Calculated properties

Cs3AgCd2F9 [P-3m1] | HSE06 | maximum absolute site-projected moment within Ag spheres: 0.64 Bohr magnetons
Rb₆TcP₄ [P6₃mc] | HSE06 | maximum absolute site-projected moment within Tc spheres: 0.35 Bohr magnetons
RbCuMoCl₆ [C2] | HSE06 | maximum absolute site-projected moment within Mo spheres: 2.05 Bohr magnetons | maximum absolute site-projected moment within Cu spheres: 0.66 Bohr magnetons
Cs₂TlRuI₆ [R3̄] | HSE06 | maximum absolute site-projected moment within Ru spheres: 0.89 Bohr magnetons
Ba₂Cu₄Te₄O₁₁Cl₄ [P1̄] | HSE06 | maximum absolute site-projected moment within Cu spheres: 0.76 Bohr magnetons
Ag₂MnFe₂(PO₄)₃ [C2/c] | HSE06 | maximum absolute site-projected moment within Mn spheres: 4.30 Bohr magnetons | maximum absolute site-projected moment within Fe spheres: 3.79 Bohr magnetons
Rb₃CdFe₂F₉ [C2] | HSE06 | maximum absolute site-projected moment within Fe spheres: 3.45 Bohr magnetons
NdYbS₃ [Cmcm] | HSE06 (remark: 4f moments left out) | maximum absolute site-projected moment within Yb spheres: 0.97 Bohr magnetons
CaV4O4(PO4)4 [P-1] | HSE06 | maximum absolute site-projected moment within V spheres: 0.73 Bohr magnetons
Li₄CaCu₃F₁₂ [Im3̄] | HSE06 | maximum absolute site-projected moment within Cu spheres: 0.81 Bohr magnetons
Ti₃V₂Sb(PO₄)₆ [R3] | HSE06 | maximum absolute site-projected moment within V spheres: 2.37 Bohr magnetons | maximum absolute site-projected moment within Ti spheres: 0.70 Bohr magnetons
NaPb₂MnCl₈ [P2/m] | HSE06 | maximum absolute site-projected moment within Mn spheres: 4.19 Bohr magnetons
SrMgRu₂O₈ [P3̄m1] | HSE06 | maximum absolute site-projected moment within Ru spheres: 0.81 Bohr magnetons | maximum absolute site-projected moment within O spheres: 0.27 Bohr magnetons
LiRa₃IrO₆ [C2/c] | HSE06 | maximum absolute site-projected moment within Ir spheres: 0.89 Bohr magnetons | maximum absolute site-projected moment within O spheres: 0.19 Bohr magnetons
K3Mo2Cl9 [P63/m] | HSE06 | maximum absolute site-projected moment within Mo spheres: 1.96 Bohr magnetons
MnIn2F4 [I4/mmm] | HSE06 | maximum absolute site-projected moment within Mn spheres: 4.25 Bohr magnetons